{"formula": "La2Mg16Ag", "sg": "No. 160", "xc": "r2SCAN", "energy above the convex hull [meV atom⁻¹]": 22, "atomisation energy per atom [eV per atom]": 2.10, "electronic density of states at the Fermi level N(EF) [per eV per atom]": 0.48, "unrenormalised electronic heat capacity coefficient [mJ/(mol K²)]": 21.7, "mass per unit volume [g/cc]": 2.79}
{"formula": "cubic Laves phase LuAl2", "sg": "No. 227", "xc": "r²SCAN with the coupling to phonons", "electronic specific heat coefficient γ calculated with r2SCAN [mJ/(mol K²)]": 5.28, "experiment": "Sommerfeld coefficient = 5.61 mJ/(mol K²)"}